Computed values

r²SCAN run on tetragonal CuSr2O2Se (P4/mmm) finished: hole mass (in the ab plane) = 0.64 m_e, hole mass (along c) = 23 m_e
r²SCAN run on monoclinic ThCu2Na2Se4 (C2/m) finished: hole mass (along b) = 0.33 m_e, hole mass (at 10° from a) = 3.8 m_e, hole mass (at 10° from the normal to the ab plane) = 12 m_e
r²SCAN run on triclinic BiSmCaSrO6 (P-1) finished: hole mass (along [1−11]) = 1.7 m_e, hole mass (along [1−1−1]) = 2.4 m_e, hole mass (at 3° from [110]) = 23 m_e
r²SCAN+rVV10 run on rhombohedral NpSc3K3Te8 (R-3m) finished: hole mass (in the ab plane) = 0.44 m_e, hole mass (along c) = 7.8 m_e
r²SCAN+rVV10 run on orthorhombic AuHgNaS2 (Pccm) finished: hole mass (along b) = 0.37 m_e, hole mass (along a) = 1.1 m_e, hole mass (along c) = 5.2 m_e
r²SCAN run on triclinic CaZn2P2O8 (P-1) finished: hole mass (at 36° from the normal to the ab plane) = 2.9 m_e, hole mass (at 30° from the normal to the bc plane) = 10 m_e, hole mass (at 41° from b) = 17 m_e
r²SCAN run on RbCrS2 (R-3m) finished: hole mass (in the ab plane) = 1.8 m_e, hole mass (along c) = 3.9 m_e
r²SCAN+rVV10 run on tetragonal SnMnCu2Te4 (I-42m) finished: hole mass (in the ab plane) = 0.75 m_e, hole mass (along c) = 0.54 m_e
r²SCAN run on monoclinic Ti3La2O9 (C2/m) finished: hole mass (at 10° from the normal to the ab plane) = 1.6 m_e, hole mass (at 10° from a) = 2.5 m_e, hole mass (along b) = 2.5 m_e
r²SCAN+rVV10 run on orthorhombic MnLuRbTe3 (Cmcm) finished: hole mass (along a) = 0.33 m_e, hole mass (along c) = 1.9 m_e, hole mass (along b) = 2.2 m_e
r²SCAN run on monoclinic Yb2O6S (C2/c) finished: hole mass (along b) = 2.2 m_e, hole mass (along c) = 2.2 m_e
r²SCAN+U run on triclinic V2O3 (P1) finished: hole mass (at 20° from [111]) = 9.8 m_e, hole mass (at 16° from [11−1]) = 13 m_e, hole mass (at 6° from [1−10]) = 30 m_e